According to r²SCAN, yttrium oxide (R3̄c) (temperature: 300) has a r2SCAN Boltzmann-transport lattice thermal conductivity κ_l along the best-conducting direction at 300 K of 13.72 W/m-K, a directionally averaged lattice thermal conductivity κ_l at 300 K for a monoisotopic composition (Peierls–Boltzmann equation, r2SCAN) of 13.34 W/m-K, a four-phonon scattering rate of heat-carrying phonons normalized to their total rate at 300 K (Boltzmann equation, r2SCAN functional) of 3 % and a phonon mean free path at 50% cumulative lattice thermal conductivity at 300 K (BTE, r2SCAN) of 92.5 nm.
According to r²SCAN, Be₂N₃V (Cmc2₁) (temperature: 300, grain: 20) has a r2SCAN Boltzmann-transport lattice thermal conductivity κ_l along the best-conducting direction at 300 K of 58.51 W/m-K, a directionally averaged lattice thermal conductivity κ_l at 300 K for a monoisotopic composition (Peierls–Boltzmann equation, r2SCAN) of 56.28 W/m-K, a four-phonon scattering rate of heat-carrying phonons normalized to their total rate at 300 K (Boltzmann equation, r2SCAN functional) of 3 % and a phonon mean free path at 50% cumulative lattice thermal conductivity at 300 K (BTE, r2SCAN) of 123.1 nm.
At the r²SCAN level, LiN₂Re (P6₃/mmc) (temperature: 300) shows a r2SCAN Boltzmann-transport lattice thermal conductivity κ_l along the best-conducting direction at 300 K of 76.46 W/m-K, a κ_lat along the lowest-conductivity axis (T = 300 K, r²SCAN) of 11.96 W/m-K, a lattice thermal conductivity anisotropy κ_max/κ_min at 300 K (r2SCAN) of 6.4, a directionally averaged lattice thermal conductivity κ_l at 300 K for a monoisotopic composition (Peierls–Boltzmann equation, r2SCAN) of 57.30 W/m-K, a mode-averaged phonon linewidth normalized by frequency at 300 K with the r2SCAN meta-GGA of 1.2 % and a four-phonon scattering rate of heat-carrying phonons normalized to their total rate at 300 K (Boltzmann equation, r2SCAN functional) of 7 %.
At the r²SCAN level, scandium oxide (R3̄c) shows a r2SCAN Boltzmann-transport lattice thermal conductivity κ_l along the best-conducting direction at 300 K of 15.54 W/m-K, a phonon mean free path at 50% cumulative lattice thermal conductivity at 300 K (BTE, r2SCAN) of 50.9 nm and a directionally averaged lattice thermal conductivity κ_l at 300 K for a monoisotopic composition (Peierls–Boltzmann equation, r2SCAN) of 15.53 W/m-K.
According to r²SCAN, zinc titanium nitride (P4̄m2) (temperature: 300) has a r2SCAN Boltzmann-transport lattice thermal conductivity κ_l along the best-conducting direction at 300 K of 44.32 W/m-K, a lowest directional κ_L at 300 K (r2SCAN, phonon BTE) of 29.38 W/m-K, a max/min LTC anisotropy at 300 K (DFT-r2SCAN + BTE) of 1.51, a directionally averaged lattice thermal conductivity κ_l at 300 K for a monoisotopic composition (Peierls–Boltzmann equation, r2SCAN) of 41.69 W/m-K, a mean fractional phonon linewidth at T = 300 K from r²SCAN Boltzmann transport calculations of 1.0 % and a phonon mean free path at 50% cumulative lattice thermal conductivity at 300 K (BTE, r2SCAN) of 151.9 nm.
According to r²SCAN+rVV10, ordered Rb₀.₅K₀.₅Br (Fm3̄m) (temperature: 300) has a r2SCAN Boltzmann-transport lattice thermal conductivity κ_l along the best-conducting direction at 300 K of 1.02 W/m-K, a lowest directional κ_L at 300 K (r2SCAN, phonon BTE) of 1.02 W/m-K, a max/min LTC anisotropy at 300 K (DFT-r2SCAN + BTE) of 1.00, a directionally averaged lattice thermal conductivity κ_l at 300 K for a monoisotopic composition (Peierls–Boltzmann equation, r2SCAN) of 1.03 W/m-K, a mean fractional phonon linewidth at T = 300 K from r²SCAN Boltzmann transport calculations of 6.1 % and a phonon mean free path at 50% cumulative lattice thermal conductivity at 300 K (BTE, r2SCAN) of 4.9 nm.
At the r²SCAN level, CsO₂Sc (Pna2₁) (temperature: 300) shows a r2SCAN Boltzmann-transport lattice thermal conductivity κ_l along the best-conducting direction at 300 K of 1.28 W/m-K, a directionally averaged lattice thermal conductivity κ_l at 300 K for a monoisotopic composition (Peierls–Boltzmann equation, r2SCAN) of 1.21 W/m-K, a four-phonon scattering rate of heat-carrying phonons normalized to their total rate at 300 K (Boltzmann equation, r2SCAN functional) of 21 % and a phonon mean free path at 50% cumulative lattice thermal conductivity at 300 K (BTE, r2SCAN) of 1.2 nm.
At the r²SCAN level, Er₂OS₂ (P2₁/c) shows a r2SCAN Boltzmann-transport lattice thermal conductivity κ_l along the best-conducting direction at 300 K of 4.29 W/m-K, a phonon mean free path at 50% cumulative lattice thermal conductivity at 300 K (BTE, r2SCAN) of 44.1 nm, a directionally averaged lattice thermal conductivity κ_l at 300 K for a monoisotopic composition (Peierls–Boltzmann equation, r2SCAN) of 3.79 W/m-K and a four-phonon scattering rate of heat-carrying phonons normalized to their total rate at 300 K (Boltzmann equation, r2SCAN functional) of 4 %.